Calculations on the (001) face of Cs3H2F (Immm) (13.0 Å film) with SCAN+rVV10 yield a surface ionization energy of 3.2 eV.

With HSE06 hybrid DFT, we obtain for the (01-12) face of Al2S3 (aluminium sulphide) (R-3c) (S termination above Al, from the bulk band edges) a surface ionization energy of 6.8 eV.

With HSE06 hybrid DFT, we obtain for the (11-20) face of LaInO3 (lanthanum indate) (P63cm) (InO2 termination above La2O2, from the bulk band edges) a surface ionization energy of 6.5 eV.

Calculations on the (100) face of Hg2CdSeTe2 (Imm2) (9.0 Å film) with DFT-LDA yield a surface ionization energy of 5.3 eV.

With r2SCAN+rVV10, we obtain for the (001) surface of Tl2Te3 (C2/c) (ending in Te over Te and Tl, from the bulk band edges) a surface ionization energy of 5.0 eV.

Calculations on the (101) face of Al4C2SeS (I-4) (half a plane of Se termination above Al, from the bulk band edges) with r2SCAN meta-GGA yield a surface ionization energy of 6.1 eV.